crystal	symmetry	method	cell volume [Å³]	number of atoms in the cell
Ag5CuSn2	Pmm2	PET-OMAD-S (machine-learned potential)	139.3	8